DFT results

We ran DFT-r2SCAN on Pb₄Pd₃ [R3̄m] and found that its DOS near E_F (about ±0.2 eV) is 0.413 states/eV per atom.
We ran DFT-r2SCAN on Rb₂AgS₃C₃N₃ [P2₁/c] and found that its number of 2p electrons per nitrogen atom in filled states is 3.7, its DOS-weighted average of E − E_VBM over occupied N 2p states is -3.44 eV, its number of 3p electrons per sulfur atom in filled states is 4.3 and its DOS-weighted average of E − E_VBM over occupied S 3p states is -2.67 eV.